* AlB2-type YB$_{2}$ (space group P6/mmm, hexagonal): r2SCAN, Reuss's bound at 300 K Reuss bulk modulus at 300 K by r2SCAN 161.2 GPa
* calcium ferrite-type CaAl$_{2}$O$_{4}$: r2SCAN, Reuss's bound at 300 K Reuss bulk modulus at 300 K by r2SCAN 194.8 GPa